First-principles data

| Compound | Space group | Theory | Result | measured |
|---|---|---|---|---|
| NbCo4Ag5 | P4/mmm | PBEsol+DMFT | electronic specific heat coefficient 317.4 mJ/(mol K²) | - |
| Rh4Zn2AlSn | P4/mmm | r2SCAN | convex hull distance ΔE_hull 6 meV atom⁻¹; energy of cohesion 4.64 eV atom⁻¹; D(E_F) 0.17 per eV per atom; band value of the electronic specific heat coefficient 3.12 mJ/(mol K²); density ρ 10.16 g/cc; DFT+SOC formation energy -0.696 eV atom⁻¹ | - |
| BaIrIn | P2_1/c | r2SCAN | convex hull distance ΔE_hull 96 meV atom⁻¹; energy of cohesion 4.27 eV atom⁻¹; D(E_F) 0.44 per eV per atom; band value of the electronic specific heat coefficient 3.12 mJ/(mol K²); density ρ 8.23 g/cc; DFT+SOC formation energy -0.402 eV atom⁻¹ | - |
| SrO2 | I4/mmm | a learned potential, harmonic, at constant volume, without any electrons' part, on a structure that the potential relaxed and DFT didn't | constant-volume heat capacity C_V at 298 K (MLIP, harmonic approximation) 63.6 J/(mol K) | heat capacity 16.5 cal/(mol K) (298.15 K) |